## LaMnP2 (space group R-3m)
PBEsol results
remark: another spin order may be lower
total magnetization per formula unit: 1.94 μ_B